DFT results

Within PET-OMat-S (machine-learned potential), BaAu in R-3m is found to have a volume of the conventional unit cell (hexagonal axes) of 497.8 Å³ and a number of formula units Z of 6.

Na2PdC2 in P-3m1 was studied in DFT (r2SCAN), where its volume of the conventional unit cell equals 89.55 Å³ and its number of formula units Z equals 1.

Within DFT-PBEsol, GeSi<sub>5</sub>N<sub>8</sub> in I-4 is found to have a volume of the conventional unit cell of 276.5 Å³ and a number of formula units Z of 2.

Within DFT (r2SCAN), WZrB<sub>4</sub> in P6/mmm is found to have a volume of the conventional unit cell of 56.46 Å³ and a number of atoms in the cell of 6.

HfCrKS<sub>4</sub> in P2/m was studied in DFT (r2SCAN), where its volume of the conventional unit cell equals 170.9 Å³ and its number of formula units Z equals 1.

Ni<sub>2</sub>WTi in P4/mmm was studied in PET-OMat-S (machine-learned potential), where its volume of the conventional unit cell equals 53.26 Å³ and its number of formula units Z equals 1.

Co<sub>3</sub>FeZr<sub>2</sub> in R-3m was studied in MACE-MPA-0 (machine-learned potential), where its volume of the conventional unit cell (hexagonal axes, 18 atoms) equals 253.6 Å³.

CSi6 in R3m was studied in DFT-PBE, where its volume of the conventional unit cell (hexagonal axes) equals 734.1 Å³ and its number of formula units Z equals 6.

Zn<sub>2</sub>HgS<sub>3</sub> in Cm was studied in DFT (r2SCAN), where its volume of the conventional unit cell (12 atoms) equals 258.6 Å³ and its volume per atom equals 21.55 Å³.

Within PBEsol+U, NbFePbSrO<sub>6</sub> in F-43m (remark: not the ground state) is found to have a volume of the conventional unit cell (40 atoms) of 497.8 Å³ and a volume per atom of 12.44 Å³.

La<sub>8</sub>P<sub>3</sub>Te<sub>4</sub>S in R-3m was studied in r2SCAN+rVV10, where its volume of the conventional unit cell (hexagonal axes, 48 atoms) equals 1450 Å³ and its volume per atom equals 30.21 Å³.

GaRbTe<sub>2</sub> in C2/c was studied in r2SCAN+rVV10, where its volume of the conventional unit cell (64 atoms) equals 2358 Å³.